First-principles data

| Formula | Space group | Theory | Result |
|---|---|---|---|
| Sn$_2$GeSiO$_8$ | #82 | MACE-MPA-0 (machine-learned potential) | unit-cell volume 249.8 Å³; number of formula units Z 2 |
| RhPd$_{15}$B$_8$ | #8 | r²SCAN | cell volume 606.7 Å³; number of atoms in the cell 48; volume per atom 12.64 Å³ |
| Ga2TeSSe | Cc | PET-OMAD-S (machine-learned potential) | cell volume (Z = 4) 564.8 Å³ |
| Pt5Ni | Cmmm | GGA-PBEsol | unit cell volume (12 atoms) 172.0 Å³ |
| BeHgZnS$_3$ | #44 | r²SCAN | unit cell volume (Z = 2) 235.4 Å³ |
| Sc$_2$Rh$_4$ZnIn | #166 | PET-OMat-S (machine-learned potential) | conventional cell volume (hexagonal axes, Z = 3) 384.2 Å³ |
| TiNbGaC | #187 | MS2 | unit cell volume (Z = 2) 110.5 Å³ |
| Cs$_3$KPd$_2$C$_4$ | #8 | r²SCAN | unit cell volume 563.6 Å³; number of atoms in the cell 20 |